DFT results

SnSiC2 [#115] by GGA-PBEsol → unit cell volume 51.53 Å³, number of formula units Z 1
Mg2Pt [I4/mcm] by GGA-PBEsol → volume of the conventional unit cell (12 atoms) 223.8 Å³
LaOsSi3 [I4mm] by PET-OMat-S (machine-learned potential) → cell volume (10 atoms) 184.8 Å³
ZrHfH4 [#123] by OFR2 → unit cell volume 52.33 Å³, number of formula units Z 1, volume per atom 8.721 Å³
CuGd2RbTe4 [#63] by r²SCAN → volume of the unit cell 1053 Å³, number of formula units Z 4
ZrCo2H4 [Fd-3m] by r²SCAN → cell volume V (56 atoms) 425.0 Å³
cubic BAs [#216] by GFN1-xTB (tight binding) → volume of the unit cell (8 atoms) 104.4 Å³, volume per atom 13.06 Å³
SnMg2P2Te [#119] by r2SCANh → volume of the unit cell (12 atoms) 328.0 Å³
Al2Ag2Y [#69] by r²SCAN → cell volume 399.8 Å³, number of formula units Z 4, volume per atom 19.99 Å³
VTa3O8 [#10] by GGA-PBE → cell volume V 140.8 Å³, number of formula units Z 1, volume per atom 11.73 Å³
C13H15AlN2 [P-1] by r2SCAN+rVV10 → unit-cell volume (62 atoms) 562.3 Å³
orthorhombic GeSe by LDA → conventional cell volume (8 atoms) 174.1 Å³
Al12CuAgIr2 [#156] by GGA-PBEsol → volume of the unit cell (16 atoms) 258.4 Å³
ordered Ga0.5Al0.5Cl2 [#85] by r2SCAN+D4 → unit cell volume 328.4 Å³, number of atoms in the cell 12, volume per atom 27.37 Å³
orthorhombic CrB by MS-B86bl → unit cell volume 66.01 Å³, number of atoms in the cell 8
CsCuCdTe2 [Cmme] by r²SCAN → conventional cell volume (Z = 4) 717.1 Å³, volume per atom 35.86 Å³
Cd3S2Te [#15] by r²SCAN → unit cell volume 552.9 Å³, number of formula units Z 4
Cu3As [#221] by PET-OMAD-S (machine-learned potential) → conventional cell volume 91.70 Å³, number of atoms in the cell 4
cryolite-type ScNa3F6 by PET-OMat-S (machine-learned potential) → volume of the unit cell (Z = 2) 273.5 Å³
InI [P63/mmc] by r²SCAN → cell volume V (Z = 2) 212.6 Å³
ZnIn2Se2Te2 [C2] by GGA-PBEsol → unit cell volume 417.3 Å³, number of atoms in the cell 14
TaCoBa4O8 [#65] by r2SCAN+U → unit cell volume (Z = 2) 443.5 Å³
SnGe3C4 [#12] by GFN1-xTB (tight binding) → unit-cell volume 427.0 Å³, number of formula units Z 4
Pr3Si2S8Cl [#15] by r²SCAN → unit-cell volume (Z = 4) 1330 Å³, volume per atom 23.75 Å³